First-principles data

Within r2SCAN meta-GGA, monoclinic intermetallic La3Au4In2 [C2/m] is found to have an avg. Bader charge (La) of 1.57 e, an avg. Bader charge (Au) of -1.17 e and an avg. Bader charge (In) of -0.01 e.